Calculated properties

[DFT-PBEsol] TiZnIn2 (#123), in the ScZnIn2 lattice (remark: doubtful: differences from other cells or methods may come from unequal k-meshes, smearings or other settings): frequency of the lowest Γ-point optical mode (negative values denote imaginary frequencies) = 81.11 cm⁻¹
[SevenNet-l3i5 (machine-learned potential)] Ba2Nb2O7 (#12): frequency of the lowest Γ-point optical mode (negative values denote imaginary frequencies) = 52.85 cm⁻¹
[PET-OMat-S (machine-learned potential)] TbRu2B2 (#139): frequency of the lowest Γ-point optical mode (negative values denote imaginary frequencies) = 94.13 cm⁻¹
[PET-OMAD-S (machine-learned potential)] BaCaCu (#129): frequency of the lowest Γ-point optical mode (negative values denote imaginary frequencies) = 26.85 cm⁻¹
[DFT-r2SCAN] La4Rh4PbSi3 (#107), in the Y4Rh4PbSi3 lattice: frequency of the lowest Γ-point optical mode (negative values denote imaginary frequencies) = 72.46 cm⁻¹
[DFT-r2SCAN] Rb2CuAuC4 (#47): frequency of the lowest Γ-point optical mode (negative values denote imaginary frequencies) = 25.02 cm⁻¹
[DFT-r2SCAN] BaMg2SeS2 (#71), under uniaxial strain of -3% in the [001] direction: frequency of the lowest Γ-point optical mode (negative values denote imaginary frequencies) = 52.79 cm⁻¹, direction-averaged optical dielectric constant = 4.842, directionally averaged long-wavelength refractive index = 2.200
[r²SCAN+D3(BJ)-ATM] NaLuSb2O6 (#146), in the NaLuBi2O6 lattice: frequency of the lowest Γ-point optical mode (negative values denote imaginary frequencies) = 98.29 cm⁻¹, direction-averaged optical dielectric constant = 4.508, directionally averaged long-wavelength refractive index = 2.123, birefringence (n_e − n_o) = 0.009
[DFT-PBEsol] Lu2Hf2O5Se2 (#139): frequency of the lowest Γ-point optical mode (negative values denote imaginary frequencies) = 45.97 cm⁻¹, direction-averaged optical dielectric constant = 5.909, directionally averaged long-wavelength refractive index = 2.431, birefringence (n_e − n_o) = -0.131
[DFT (LDA)] Co3Ni (#221), at 1.5 GPa: frequency of the lowest Γ-point optical mode (negative values denote imaginary frequencies) = 196.3 cm⁻¹
[DFT-PBEsol] Ruddlesden-Popper barium orthostannate (#139), (001) biaxial strain, ε = +1.6%: frequency of the lowest Γ-point optical mode (negative values denote imaginary frequencies) = 81.12 cm⁻¹, direction-averaged optical dielectric constant = 4.410, directionally averaged long-wavelength refractive index = 2.100, birefringence (n_e − n_o) = 0.039
[DFT-PBEsol] ScZrRu2 (#123): frequency of the lowest Γ-point optical mode (negative values denote imaginary frequencies) = 130.0 cm⁻¹, phonon-limited basal-plane resistivity at room temperature = 3.555 μΩ cm, c-axis resistivity due to electron-phonon scattering at room temperature = 3.940 μΩ cm, dimensionless electron–phonon coupling λ_el-ph = 0.112, average distance an electron travels between collisions at room temperature = 33.89 nm
[DFT-PBEsol] PdPt5Cu2 (#139): frequency of the lowest Γ-point optical mode (negative values denote imaginary frequencies) = 73.31 cm⁻¹
[PET-MAD-S 1.6 (machine-learned potential)] BaAgBiSe3 (#11): frequency of the lowest Γ-point optical mode (negative values denote imaginary frequencies) = 32.52 cm⁻¹, direction-averaged lattice contribution to the thermal conductivity at room temperature = 0.805 W/mK, lattice thermal conductivity (κ_xx + κ_yy + κ_zz)/3 at room temperature with one isotope per element = 0.805 W/mK
[DFT-PBEsol] TiV5W2 (#139): frequency of the lowest Γ-point optical mode (negative values denote imaginary frequencies) = 138.6 cm⁻¹
[DFT-r2SCAN] lanthanum copper oxytelluride (#129): frequency of the lowest Γ-point optical mode (negative values denote imaginary frequencies) = 17.62 cm⁻¹, direction-averaged optical dielectric constant = 7.990, directionally averaged long-wavelength refractive index = 2.827
[DFT-PBEsol] Fe3Au2 (#123): frequency of the lowest Γ-point optical mode (negative values denote imaginary frequencies) = 43.40 cm⁻¹
[DFT (LDA)] γ-gallium selenide: frequency of the lowest Γ-point optical mode (negative values denote imaginary frequencies) = 57.81 cm⁻¹
[MACE-MPA-0 (machine-learned potential)] Sc3Se2S2 (#12), (001) biaxial strain, ε = +3%: frequency of the lowest Γ-point optical mode (negative values denote imaginary frequencies) = 81.56 cm⁻¹
[DFT-r2SCAN] AgCuPS4 (#82), (001) biaxial strain, ε = -4.5%: frequency of the lowest Γ-point optical mode (negative values denote imaginary frequencies) = 54.33 cm⁻¹
[PET-OMat-S (machine-learned potential)] HfTi2Cr2N5 (#166) (remark: not the ground state): frequency of the lowest Γ-point optical mode (negative values denote imaginary frequencies) = 86.94 cm⁻¹
[PET-OMat-S (machine-learned potential)] NbTa2Mo6 (P-31m): frequency of the lowest Γ-point optical mode (negative values denote imaginary frequencies) = 113.1 cm⁻¹
[SevenNet-l3i5+D3(BJ) (machine-learned potential)] Sn4TiS4Se6 (#156): frequency of the lowest Γ-point optical mode (negative values denote imaginary frequencies) = 14.05 cm⁻¹
[DFT-PBEsol] CdAg6Al (P4/mmm): frequency of the lowest Γ-point optical mode (negative values denote imaginary frequencies) = 69.46 cm⁻¹, phonon-limited basal-plane resistivity at room temperature = 5.606 μΩ cm, c-axis resistivity due to electron-phonon scattering at room temperature = 5.074 μΩ cm, dimensionless electron–phonon coupling λ_el-ph = 0.291, average distance an electron travels between collisions at room temperature = 18.33 nm